Crystal & Space group & System & Method & Result \\
\hline
AlH3 & Fd-3m & at 300 K & DFT (r2SCAN) & phonon frequency below which 50% of the heat is carried 119 1/cm; phonon frequency below which 90% of the heat is carried 207 1/cm \\
La2CuSnO6 & P21/m & at 600 K & DFT (r2SCAN) & phonon frequency below which 50% of the heat is carried 47 1/cm; phonon frequency below which 90% of the heat is carried 301 1/cm \\
delta-Y$_2$Si$_2$O$_7$ & Pnma & at 300 K & DFT (r2SCAN) & phonon frequency below which 50% of the heat is carried 66 1/cm; phonon frequency below which 90% of the heat is carried 150 1/cm \\
FeAl$_2$ & Fddd & at 300 K & DFT (r2SCAN) & phonon frequency below which 50% of the heat is carried 134 1/cm; phonon frequency below which 90% of the heat is carried 270 1/cm \\
Sr3Ga3N5 & P-1 & at 600 K & DFT (r2SCAN) & phonon frequency below which 50% of the heat is carried 45 1/cm; phonon frequency below which 90% of the heat is carried 158 1/cm \\
NaGeNbO5 & P21/c & at 300 K & DFT (r2SCAN) & phonon frequency below which 50% of the heat is carried 57 1/cm; phonon frequency below which 90% of the heat is carried 299 1/cm \\
SrAlSiH & P3m1 & at 600 K & DFT (r2SCAN) & phonon frequency below which 50% of the heat is carried 80 1/cm; phonon frequency below which 90% of the heat is carried 271 1/cm \\
HfTaVO$_6$ & P4$_2$nm & at 600 K & r2SCAN+U & phonon frequency below which 50% of the heat is carried 69 1/cm; phonon frequency below which 90% of the heat is carried 207 1/cm \\
Mg2TeS & R3m & at 600 K & r2SCAN+rVV10 & phonon frequency below which 50% of the heat is carried 53 1/cm; phonon frequency below which 90% of the heat is carried 135 1/cm \\
Sr3P2 & Ia-3 & at 300 K & r2SCAN+rVV10 & phonon frequency below which 90% of the heat is carried 76 1/cm \\
Li$_4$Be$_3$(PO$_4$)$_3$Br & P$\bar{4}$3n & at 600 K & DFT (r2SCAN) & phonon frequency below which 50% of the heat is carried 55 1/cm; phonon frequency below which 90% of the heat is carried 217 1/cm \\
CaLu$_2$O$_4$ & Cmcm & at 300 K & DFT (r2SCAN) & phonon frequency below which 50% of the heat is carried 70 1/cm; phonon frequency below which 90% of the heat is carried 209 1/cm \\